crystal  space group  case  theory  N-site substitutional solution enthalpy of Se [eV]  enthalpy of solution of Se substituting for N at the solubility limit [eV]  change in supercell volume on replacing one nitrogen atom with selenium [Å³]
HfN₆Zr₄  Cmcm, #63  selenium dissolved at low concentration  r²SCAN  1.03  2.68  16.0